Simulation summary

With PET-MAD, on structures that it relaxed and DFT didn't, we obtain for C₃Hf₂Ta₂(101̄7) surface (R3̄m) (remark: on (10−17), next to Ta) an energy barrier for H₂O(ads) dissociation from a machine learning force field (MLFF), with structures optimised by the same model of 0.36 eV, a transition-state energy for H₂O dissociation (MLIP energies and geometries) of -0.66 eV and a machine-learned force field (MLFF) energy of side-by-side H₂O dissociation products at MLFF-optimized geometries of -2.62 eV.